DFT results

Pd5Fe in No. 123 was studied in PBEsol, where its volume of the unit cell equals 84.79 Å³ and its number of atoms in the cell equals 6. Within r2SCAN, HfTeH2 in R3m is found to have a unit cell volume (hexagonal axes, 12 atoms) of 165.9 Å³ and a volume per atom of 13.83 Å³. Within r²SCAN-L, Nb2MoCN2 in No. 139 is found to have a volume of the conventional unit cell (12 atoms) of 129.6 Å³. Sr3SiO5 in I4/mcm was studied in PBE, where its unit cell volume (Z = 4) equals 524.9 Å³. Within LDA, Ga2PdF6 in No. 225 is found to have a unit cell volume (36 atoms) of 482.1 Å³ and a volume per atom of 13.39 Å³. Within r²SCAN+rVV10, Ir2SnAsSe2 in No. 6 is found to have a volume of the conventional unit cell (6 atoms) of 116.9 Å³. Within PBE+U, FeRb3Si2O7 in No. 15 is found to have a volume of the unit cell (52 atoms) of 947.4 Å³. Within r2SCAN, Ir4Co7Mn5Zr4 in No. 82 is found to have a unit cell volume (Z = 2) of 584.8 Å³.